| Crystal | Space group | Functional | Resistivity at 300 K [μΩ cm] | expt. |
|---|---|---|---|---|
| LaZn3Si | I4mm, no. 107 | r2SCAN | 23.9 | - |
| Zn3Al | I4/mmm, no. 139 | r2SCAN | 4.5 | - |
| Sr2Cu6P5 | I4/mmm, no. 139 | r2SCAN | 37.0 | - |
| BaSi | Cmcm, no. 63 | r2SCAN | 70.0 | - |
| ZrV2N | P4/nmm, no. 129 | PBEsol | 48.8 | - |
| ScAl3 | R-3m, no. 166 | r2SCAN | 14.0 | - |
| RhCu4 | I4/mmm, no. 139 | PBEsol | 9.7 | - |
| CsCl-type NiSi | - | r2SCAN | 19.0 | NiSi (Pnma): resistivity 14 μΩ cm |